Computed values

compound	space group	case	functional	result
barium bismuth oxide (Ba2Bi2O5)	P4/mmm	holes in the valence band	HSE06 + spin-orbit coupling	Seebeck coefficient at 900 K (doping 1e+18 per cm³) -38 μV/K; Seebeck coefficient at 900 K (doping 1e+19 per cm³) -35 μV/K; Seebeck coefficient at 900 K (doping 1e+20 per cm³) 3 μV/K
LaMgAg2Al intermetallic	I-4m2	-	r²SCAN	interband ε2 (0.5 eV) 80; interband ε2 (0.75 eV) 54; interband ε2 (1 eV) 25; interband ε2 (1.25 eV) 18; interband ε2 (1.5 eV) 13; interband ε2 (2 eV) 12